{"compound": "C8H8FNO2", "space_group": "P21/c", "method": "r²SCAN+rVV10 shifted to the HSE06 gap", "n at 589 nm along the indicatrix axis 10° from the crystallographic c axis": 1.68, "refractive index along the b axis at 589 nm": 1.70, "principal refractive index at 589 nm (axis close to the bc-plane normal)": 1.83}
{"compound": "C8H10N2O2", "space_group": "P21", "method": "r²SCAN+rVV10 shifted to the HSE06 gap", "refractive index along the b axis at 589 nm": 1.62, "principal refractive index at 589 nm (axis close to the bc-plane normal)": 1.79, "n at 589 nm along the indicatrix axis 7° from the crystallographic c axis": 1.86}
{"compound": "LiSrTeBr", "space_group": "R-3m", "method": "r²SCAN+rVV10 shifted to the HSE06 gap", "n_⊥c (λ = 589 nm)": 2.16, "c-axis refractive index at 589 nm": 2.14}
{"compound": "Ag2Cu2TiS4", "space_group": "I-42m", "method": "r²SCAN shifted to the HSE06 gap", "n_⊥c (λ = 589 nm)": 2.96, "c-axis refractive index at 589 nm": 2.86}
{"compound": "AgIn5S8", "space_group": "P-42m", "method": "r²SCAN+rVV10 shifted to the HSE06 gap", "n_⊥c (λ = 589 nm)": 2.58, "c-axis refractive index at 589 nm": 2.75}
{"compound": "Ac4SeS5", "space_group": "Immm", "method": "r²SCAN+rVV10 shifted to the HSE06 gap", "refractive index along the a axis at 589 nm": 2.42, "refractive index along the b axis at 589 nm": 2.43, "c-axis refractive index at 589 nm": 2.38}
{"compound": "Na2MnZr2Te6", "space_group": "C2/m", "method": "r²SCAN+rVV10 shifted to the HSE06 gap", "n at 589 nm along the indicatrix axis 33° from the crystallographic c axis": 3.06, "refractive index at 589 nm in a direction 16° from the a axis": 3.58, "n(589 nm, E nearly ⊥ ac)": 3.83}
{"compound": "Bi4V2O11", "space_group": "P1", "method": "r²SCAN shifted to the HSE06 gap + SOC", "n at 589 nm along the indicatrix axis 23° from the crystallographic c axis": 2.18, "refractive index at 589 nm for light polarized at 20° to b": 2.20, "refractive index at 589 nm in a direction 35° from the a axis": 2.28}
{"compound": "ZnSiF6", "space_group": "P-31c", "method": "r²SCAN shifted to the HSE06 gap", "n_⊥c (λ = 589 nm)": 1.43, "c-axis refractive index at 589 nm": 1.44}
{"compound": "Sr4NF5", "space_group": "Immm", "method": "r²SCAN shifted to the HSE06 gap", "refractive index along the a axis at 589 nm": 1.77, "refractive index along the b axis at 589 nm": 1.73, "c-axis refractive index at 589 nm": 1.76}
{"compound": "La2P3N7", "space_group": "C2/c", "method": "r²SCAN shifted to the HSE06 gap", "refractive index at 589 nm in a direction 36° from the a axis": 2.23, "n at 589 nm along the indicatrix axis 15° from the crystallographic c axis": 2.25, "refractive index along the b axis at 589 nm": 2.33}
{"compound": "C14H12N2O4", "space_group": "P-1", "method": "r²SCAN+rVV10 shifted to the HSE06 gap", "refractive index at 589 nm in a direction 29° from the a axis": 1.51, "n(589 nm, E nearly ⊥ ac)": 1.93, "n at 589 nm along the indicatrix axis 34° from the crystallographic c axis": 2.12}
{"compound": "KTbGeS4", "space_group": "P21", "method": "r²SCAN+rVV10 shifted to the HSE06 gap", "refractive index at 589 nm approximately along c*": 2.24, "refractive index along the b axis at 589 nm": 2.30, "refractive index at 589 nm in a direction 4° from the a axis": 2.36}
{"compound": "Tl3WO3F3", "space_group": "R3", "method": "r²SCAN shifted to the HSE06 gap + SOC", "n_⊥c (λ = 589 nm)": 2.15, "c-axis refractive index at 589 nm": 2.04}
{"compound": "AgC5O3NH4S", "space_group": "C2", "method": "r²SCAN+rVV10 shifted to the HSE06 gap", "n at 589 nm along the indicatrix axis 26° from the crystallographic c axis": 1.72, "refractive index along the b axis at 589 nm": 1.87, "refractive index at 589 nm in a direction 20° from the a axis": 1.98}
{"compound": "In3CrF6", "space_group": "P4/mnc", "method": "r²SCAN+U shifted to the HSE06 gap", "n_⊥c (λ = 589 nm)": 2.15, "c-axis refractive index at 589 nm": 2.17}
{"compound": "K2CrPu3O12", "space_group": "C2/m", "method": "r²SCAN shifted to the HSE06 gap", "n at 589 nm along the indicatrix axis 56° from the crystallographic c axis": 2.70, "refractive index at 589 nm in a direction 25° from the a axis": 2.96, "refractive index along the b axis at 589 nm": 3.18}
{"compound": "CaCoHf2N4", "space_group": "Cmcm", "method": "r²SCAN shifted to the HSE06 gap", "refractive index along the a axis at 589 nm": 3.27, "refractive index along the b axis at 589 nm": 3.04, "c-axis refractive index at 589 nm": 2.77}
{"compound": "Rb4Ag2BiAs", "space_group": "Amm2", "method": "r²SCAN+rVV10 shifted to the HSE06 gap", "refractive index along the a axis at 589 nm": 3.68, "refractive index along the b axis at 589 nm": 3.00, "c-axis refractive index at 589 nm": 3.83}
{"compound": "SrZnV2O7", "space_group": "P21/c", "method": "r²SCAN shifted to the HSE06 gap", "n at 589 nm along the indicatrix axis 11° from the crystallographic c axis": 1.99, "refractive index at 589 nm in a direction 16° from the a axis": 2.08, "refractive index along the b axis at 589 nm": 2.14}
{"compound": "Ca3F7", "space_group": "C2/m", "method": "r²SCAN shifted to the HSE06 gap", "n at 589 nm along the indicatrix axis 27° from the crystallographic c axis": 1.48, "refractive index along the b axis at 589 nm": 1.50, "refractive index at 589 nm in a direction 31° from the a axis": 2.10}
{"compound": "C26H20N4O18Tb2", "space_group": "P-1", "method": "r²SCAN+rVV10 shifted to the HSE06 gap", "n at 589 nm along the indicatrix axis 54° from the crystallographic c axis": 1.57, "refractive index at 589 nm for light polarized at 48° to b": 1.92, "refractive index at 589 nm for light polarized at 45° to b": 1.98}
{"compound": "BaSrBiSbO6", "space_group": "P-1", "method": "r²SCAN shifted to the HSE06 gap + SOC", "n at 589 nm along the indicatrix axis 43° from the crystallographic c axis": 2.25, "refractive index at 589 nm for light polarized at 49° to b": 2.26, "refractive index at 589 nm in a direction 36° from the a axis": 2.28}
{"compound": "Na3La2SmS6", "space_group": "C2/m", "method": "r²SCAN+rVV10 shifted to the HSE06 gap", "refractive index along c* at a wavelength of 589 nm": 2.25, "refractive index along the a axis at 589 nm": 2.39, "refractive index along the b axis at 589 nm": 2.39}
{"compound": "C10H6Cl2N2S2", "space_group": "P-1", "method": "r²SCAN+rVV10 shifted to the HSE06 gap", "refractive index at 589 nm for light polarized at 16° to b": 1.73, "principal refractive index at 589 nm (axis close to the bc-plane normal)": 2.05, "n at 589 nm along the indicatrix axis 11° from the crystallographic c axis": 2.43}
{"compound": "Ca2(SO4)2·H2O", "space_group": "C2", "method": "r²SCAN shifted to the HSE06 gap", "refractive index along the b axis at 589 nm": 1.60, "n at 589 nm along the indicatrix axis 4° from the crystallographic c axis": 1.60, "principal refractive index at 589 nm (axis close to the bc-plane normal)": 1.62, "experiment": "refractive index 1.55 (bassanite, at 589 nm, in the basal plane)"}
{"compound": "MgCoF6", "space_group": "R-3", "method": "r²SCAN+U shifted to the HSE06 gap", "n_⊥c (λ = 589 nm)": 1.75, "c-axis refractive index at 589 nm": 1.76}
{"compound": "Ba3CrZr2O9", "space_group": "C2/m", "method": "r²SCAN+U shifted to the HSE06 gap", "refractive index at 589 nm in a direction 35° from the a axis": 2.13, "n at 589 nm along the indicatrix axis 36° from the crystallographic c axis": 2.26, "refractive index along the b axis at 589 nm": 2.28}
{"compound": "CsPuH2F6", "space_group": "C2/c", "method": "r²SCAN shifted to the HSE06 gap", "principal refractive index at 589 nm (axis close to the bc-plane normal)": 1.45, "n at 589 nm along the indicatrix axis 10° from the crystallographic c axis": 1.47, "refractive index at 589 nm for light polarized at 10° to b": 1.49}
{"compound": "CdNiF4", "space_group": "Cmmm", "method": "r²SCAN+U shifted to the HSE06 gap", "refractive index along the a axis at 589 nm": 1.55, "refractive index along the b axis at 589 nm": 1.54, "c-axis refractive index at 589 nm": 1.57}
{"compound": "Co3(PO4)4", "space_group": "P21/c", "method": "r²SCAN+U shifted to the HSE06 gap", "refractive index at 589 nm approximately along c*": 1.22, "refractive index at 589 nm in a direction 10° from the a axis": 2.40, "refractive index along the b axis at 589 nm": 3.16}
{"compound": "Li2BeI4", "space_group": "I-42m", "method": "r²SCAN shifted to the HSE06 gap + SOC", "n_⊥c (λ = 589 nm)": 1.92, "c-axis refractive index at 589 nm": 1.91}